{"compound": "K1 Mn1 O8 W2", "space_group": "P1̄", "method": "r²SCAN+U", "unit cell volume (24 atoms) [Å³]": 374.6}